Simulation summary

InBi in P4/nmm (+0.8% biaxial strain in the (001) plane) was studied in DFT-PBEsol, where its strain perpendicular to the (001) plane equals -1.066 %. Within hybrid DFT (HSE06), scheelite-type LuVO4 in I41/a (+1.6% biaxial strain in the (001) plane) is found to have a strain perpendicular to the (001) plane of -1.407 %. Within DFT-PBEsol, EuSrTi2O6 in I-42m (-1.5% biaxial strain in the (001) plane) is found to have a strain perpendicular to the (001) plane of 1.141 %. HfNb₂N in P4/nmm (+1% (001) biaxial strain) was studied in DFT (r2SCAN), where its strain perpendicular to the (001) plane equals -0.932 %. Within DFT (r2SCAN), Be₂SnSiP₄ in I-4 (+3% (001) biaxial strain) is found to have a strain perpendicular to the (001) plane of -2.303 %.